Calculated properties

r²SCAN run on rhombohedral Nb3 P4 Ta1 (R-3m) finished: cell volume (hexagonal axes) = 389.1 Å³, number of atoms in the cell = 24
PET-OMAD-S (machine-learned potential) run on rhombohedral In1 N1 Ti2 (R3m) finished: cell volume (hexagonal axes) = 168.3 Å³, number of formula units Z = 3
r2SCAN+rVV10 run on orthorhombic Lu4 Ni4 Pb3 (Immm) finished: cell volume (22 atoms) = 443.7 Å³, volume per atom = 20.17 Å³
r²SCAN run on Sr3ZrO5 (P-6m2) finished: cell volume (Z = 1) = 147.3 Å³, volume per atom = 16.37 Å³
MS0 run on ZrAuIn (P63/mmc) finished: cell volume (6 atoms) = 120.5 Å³, volume per atom = 20.09 Å³
PET-OMat-S (machine-learned potential) run on thortveitite-type manganese(II) pyrovanadate (remark: not the ground state) finished: cell volume = 293.2 Å³, number of formula units Z = 2
r²SCAN run on Ti5Ge4 (P41212) finished: cell volume (Z = 4) = 575.6 Å³, volume per atom = 15.99 Å³
SCAN+rVV10 run on monoclinic Bi4 S2 Se1 Te3 (Pm) finished: cell volume = 612.3 Å³, number of atoms in the cell = 20, volume per atom = 30.62 Å³
rVV10 run on triclinic Br1 I7 O2 W2 (P1) finished: cell volume = 370.2 Å³, number of formula units Z = 1
PET-MAD-S 1.6 (machine-learned potential) run on tetragonal Au1 Cu1 Ga2 Ta8 (P422) finished: cell volume = 202.5 Å³, number of atoms in the cell = 12
PET-OMAD-S+D3(BJ) (machine-learned potential) run on monoclinic Ag2 Al2 Se3 Te1 (C2) finished: cell volume = 393.4 Å³, number of formula units Z = 2, volume per atom = 24.59 Å³
r2SCAN+rVV10 run on orthorhombic P2 Rb2 S6 (Immm) finished: cell volume = 533.0 Å³, number of atoms in the cell = 20